First-principles data

Within r2SCAN+rVV10, CrIrTe4 [C2/m] is found to have a relative change in magnetic moment per unit volumetric strain, (dM/M)/(dV/V) of 0.22 and a hydrostatic bulk modulus of 44.3 GPa.
Within r2SCAN, MnFe3Co4 [P4/mmm] is found to have a relative change in magnetic moment per unit volumetric strain, (dM/M)/(dV/V) of 0.30 and a hydrostatic bulk modulus of 202 GPa.